r²SCAN run on LaPtAuSn2 (P21/m) finished: unscreened plasma energy of free electrons = 4.87 eV, least unscreened plasma energy over polarisations = 4.06 eV, lowest plasmon = 12.04 eV, sunlight absorbed by an opaque piece = 44 %, daylight through a 10 nm film = 28 %, width of hyperbolic range = 0.00 eV
r²SCAN run on Y2CoAl4Ge2 (I4/mmm) finished: unscreened plasma energy of free electrons = 3.06 eV, least unscreened plasma energy over polarisations = 1.56 eV, lowest plasmon = 15.88 eV, sunlight absorbed by an opaque piece = 51 %, daylight through a 10 nm film = 28 %, width of hyperbolic range = 0.16 eV
r²SCAN run on YRhSn3 (I4mm) finished: unscreened plasma energy of free electrons = 3.45 eV, lowest plasmon = 13.73 eV, sunlight absorbed by an opaque piece = 40 %, daylight through a 10 nm film = 18 %, width of hyperbolic range = 0.00 eV, mean interband ε2 from 800 to 2500 nm = 39
r²SCAN run on Al4Ga2Ca3 (C2/m) finished: unscreened plasma energy of free electrons = 3.03 eV, least unscreened plasma energy over polarisations = 2.52 eV, lowest plasmon = 12.88 eV, sunlight absorbed by an opaque piece = 43 %, daylight through a 10 nm film = 18 %, width of hyperbolic range = 0.00 eV
r²SCAN run on Ni2LaAsP (P4/nmm) finished: unscreened plasma energy of free electrons = 3.68 eV, least unscreened plasma energy over polarisations = 2.81 eV, lowest plasmon = 16.29 eV, sunlight absorbed by an opaque piece = 48 %, daylight through a 10 nm film = 31 %, width of hyperbolic range = 0.00 eV
r²SCAN run on CoZrSi2 (Immm) finished: unscreened plasma energy of free electrons = 2.90 eV, least unscreened plasma energy over polarisations = 2.64 eV, lowest plasmon = 19.41 eV, sunlight absorbed by an opaque piece = 50 %, daylight through a 10 nm film = 22 %, width of hyperbolic range = 0.00 eV
r²SCAN run on PdRhCa3 (Fmmm) finished: unscreened plasma energy of free electrons = 4.12 eV, least unscreened plasma energy over polarisations = 3.23 eV, lowest plasmon = 9.41 eV, plasmonic quality −ε1/ε2 at 633 nm = 0.03, sunlight absorbed by an opaque piece = 45 %, daylight through a 10 nm film = 38 %
r²SCAN run on CoMn2Ti3 (P4/mmm) finished: unscreened plasma energy of free electrons = 4.24 eV, least unscreened plasma energy over polarisations = 3.41 eV, lowest plasmon = 10.55 eV, sunlight absorbed by an opaque piece = 44 %, daylight through a 10 nm film = 18 %, width of hyperbolic range = 0.00 eV
r²SCAN run on PtPdNb6 (Pm-3) finished: unscreened plasma energy of free electrons = 2.84 eV, lowest plasmon = 13.94 eV, plasmonic quality −ε1/ε2 at 633 nm = 0.17, sunlight absorbed by an opaque piece = 32 %, daylight through a 10 nm film = 11 %, mean interband ε2 from 800 to 2500 nm = 72
r²SCAN run on Ga2AuY (Cmcm) finished: unscreened plasma energy of free electrons = 4.12 eV, least unscreened plasma energy over polarisations = 3.87 eV, lowest plasmon = 13.95 eV, sunlight absorbed by an opaque piece = 43 %, daylight through a 10 nm film = 18 %, width of hyperbolic range = 0.00 eV
r²SCAN run on Ir2SnSi2 (I4/mmm) finished: unscreened plasma energy of free electrons = 5.80 eV, least unscreened plasma energy over polarisations = 3.90 eV, lowest plasmon = 20.11 eV, plasmonic quality −ε1/ε2 at 633 nm = 0.25, sunlight absorbed by an opaque piece = 37 %, daylight through a 10 nm film = 34 %
r²SCAN run on In5RuCa (P4/mmm) finished: unscreened plasma energy of free electrons = 4.37 eV, lowest plasmon = 12.07 eV, plasmonic quality −ε1/ε2 at 633 nm = 0.16, sunlight absorbed by an opaque piece = 38 %, daylight through a 10 nm film = 17 %, width of hyperbolic range = 0.00 eV
r²SCAN run on Ga4Ag5Ba2 (C2/m) finished: unscreened plasma energy of free electrons = 3.19 eV, least unscreened plasma energy over polarisations = 2.85 eV, lowest plasmon = 9.68 eV, plasmonic quality −ε1/ε2 at 633 nm = 0.15, sunlight absorbed by an opaque piece = 41 %, daylight through a 10 nm film = 26 %
r2SCAN+rVV10 run on ZrSeI (Pmmn) finished: unscreened plasma energy of free electrons = 3.60 eV, least unscreened plasma energy over polarisations = 0.42 eV, lowest plasmon = 1.81 eV, width of clear window above plasmon = 0.07 eV, sunlight absorbed by an opaque piece = 62 %, daylight through a 10 nm film = 57 %
r²SCAN run on Y3GeS2 (Immm) finished: unscreened plasma energy of free electrons = 4.14 eV, least unscreened plasma energy over polarisations = 3.94 eV, lowest plasmon = 16.90 eV, sunlight absorbed by an opaque piece = 60 %, daylight through a 10 nm film = 49 %, width of hyperbolic range = 0.00 eV
r²SCAN run on Al6PdMg2 (P-3m1) finished: unscreened plasma energy of free electrons = 5.75 eV, least unscreened plasma energy over polarisations = 5.16 eV, lowest plasmon = 14.91 eV, plasmonic quality −ε1/ε2 at 633 nm = 0.58, sunlight absorbed by an opaque piece = 27 %, daylight through a 10 nm film = 14 %
r²SCAN run on Ga2Co5V (I4/mmm) finished: unscreened plasma energy of free electrons = 3.38 eV, least unscreened plasma energy over polarisations = 2.44 eV, lowest plasmon = 16.45 eV, sunlight absorbed by an opaque piece = 41 %, daylight through a 10 nm film = 15 %, width of hyperbolic range = 0.00 eV
r²SCAN run on Co2HfMg (Fm-3m) finished: unscreened plasma energy of free electrons = 3.01 eV, lowest plasmon = 15.35 eV, sunlight absorbed by an opaque piece = 45 %, daylight through a 10 nm film = 24 %, mean interband ε2 from 800 to 2500 nm = 34
r²SCAN run on Sn2Pd4YCa (P-6m2) finished: unscreened plasma energy of free electrons = 5.60 eV, least unscreened plasma energy over polarisations = 4.20 eV, lowest plasmon = 12.42 eV, plasmonic quality −ε1/ε2 at 633 nm = 0.58, sunlight absorbed by an opaque piece = 39 %, daylight through a 10 nm film = 54 %
r²SCAN run on PdIrB (P21/m) finished: unscreened plasma energy of free electrons = 5.10 eV, least unscreened plasma energy over polarisations = 4.46 eV, lowest plasmon = 21.10 eV, plasmonic quality −ε1/ε2 at 633 nm = 0.14, sunlight absorbed by an opaque piece = 42 %, daylight through a 10 nm film = 28 %
r²SCAN run on RuTa15 (Pm-3m) finished: unscreened plasma energy of free electrons = 6.81 eV, lowest plasmon = 22.17 eV, plasmonic quality −ε1/ε2 at 633 nm = 0.15, sunlight absorbed by an opaque piece = 34 %, daylight through a 10 nm film = 28 %, mean interband ε2 from 800 to 2500 nm = 23
r²SCAN run on Al4AgPtY2 (Amm2) finished: unscreened plasma energy of free electrons = 3.32 eV, least unscreened plasma energy over polarisations = 2.24 eV, lowest plasmon = 14.35 eV, sunlight absorbed by an opaque piece = 45 %, daylight through a 10 nm film = 21 %, width of hyperbolic range = 0.00 eV
r²SCAN run on CuPtTa (P-6m2) finished: unscreened plasma energy of free electrons = 6.12 eV, least unscreened plasma energy over polarisations = 5.46 eV, lowest plasmon = 14.17 eV, sunlight absorbed by an opaque piece = 42 %, daylight through a 10 nm film = 20 %, width of hyperbolic range = 0.00 eV
r²SCAN run on Y2AuAl2 (C2/m) finished: unscreened plasma energy of free electrons = 2.75 eV, least unscreened plasma energy over polarisations = 2.06 eV, lowest plasmon = 13.26 eV, plasmonic quality −ε1/ε2 at 633 nm = 0.17, sunlight absorbed by an opaque piece = 45 %, daylight through a 10 nm film = 35 %